Calculated properties

BaRhAsF (space group P4/nmm)
functional: DFT (r2SCAN)
electronic DOS at the Fermi energy: 0.32 per eV per atom

LiYbAs (space group Pnma)
functional: DFT (r2SCAN)
electronic DOS at the Fermi energy: 0.19 per eV per atom

KNi₂S₂ (space group I4/mmm)
functional: DFT (r2SCAN)
electronic DOS at the Fermi energy: 0.58 per eV per atom

HfZr₂Ru₅Si₂ (space group P4/mbm)
functional: DFT (r2SCAN)
electronic DOS at the Fermi energy: 0.19 per eV per atom

Ca₂Mn₁₂As₇ (space group P6̄)
functional: DFT (r2SCAN)
electronic DOS at the Fermi energy: 0.42 per eV per atom

Sr₄CuIn₃ (space group Pmm2)
functional: DFT (r2SCAN)
electronic DOS at the Fermi energy: 0.58 per eV per atom

MnScIrO6 (space group P-31c)
functional: r²SCAN+U
electronic DOS at the Fermi energy: 0.25 per eV per atom

InZrS2 (space group P3m1)
functional: r²SCAN+rVV10
electronic DOS at the Fermi energy: 0.47 per eV per atom

CaMg₁₄Ti (space group Pm)
functional: DFT (r2SCAN)
electronic DOS at the Fermi energy: 0.39 per eV per atom

Sc₆InSn (space group P4/mmm)
functional: DFT (r2SCAN)
electronic DOS at the Fermi energy: 0.70 per eV per atom

GdNi3 (space group R-3m)
functional: DFT (r2SCAN)
electronic DOS at the Fermi energy: 0.73 per eV per atom

HfTi₂ (space group Cmcm)
functional: DFT (r2SCAN)
electronic DOS at the Fermi energy: 0.88 per eV per atom

MgGa₂V₃O₈ (space group C2/m)
functional: r²SCAN+U
electronic DOS at the Fermi energy: 0.029 per eV per atom

Cs₂Mn₃PuF₁₂ (space group C2/m)
functional: r²SCAN+U
electronic DOS at the Fermi energy: 0.38 per eV per atom

Y₂HfAs₃ (space group P3̄m1)
functional: DFT (r2SCAN)
electronic DOS at the Fermi energy: 0.25 per eV per atom

MgAu3Zn2 (space group Cmmm)
functional: DFT (r2SCAN)
electronic DOS at the Fermi energy: 0.23 per eV per atom

AlRu₂O₆ (space group P321)
functional: DFT (r2SCAN)
electronic DOS at the Fermi energy: 0.17 per eV per atom

NiMn4O8 (space group C2/m)
functional: r²SCAN+U
electronic DOS at the Fermi energy: 0.31 per eV per atom

Ni₂FeSe₃ (space group P2₁/m)
functional: r²SCAN+rVV10
electronic DOS at the Fermi energy: 0.58 per eV per atom

Sc₅Ni₄Pt (space group P4/mmm)
functional: DFT (r2SCAN)
electronic DOS at the Fermi energy: 0.63 per eV per atom

TaV₅Ga₆ (space group P2/m)
functional: DFT (r2SCAN)
electronic DOS at the Fermi energy: 0.49 per eV per atom

MgCrPt₆ (space group P4/mmm)
functional: DFT (r2SCAN)
electronic DOS at the Fermi energy: 1.15 per eV per atom

Mg₅Pt₄In (space group P4/mmm)
functional: DFT (r2SCAN)
electronic DOS at the Fermi energy: 0.22 per eV per atom

Y₄ZnSe₂ (space group C2/m)
functional: r²SCAN+rVV10
electronic DOS at the Fermi energy: 0.60 per eV per atom